Simulation summary

Pa₂Si [P6₂22] was studied in r2SCAN, where its strain at the best match to ZnO(0001) that keeps its symmetry equals 0.30 %, its smallest cell that fits ZnO(0001) within 2% equals 27 Å², its strain at the best simple match to ZnO(0001) that keeps its symmetry equals 0.30 % and its strain at the best simple match to ZnO(0001) equals 0.30 %.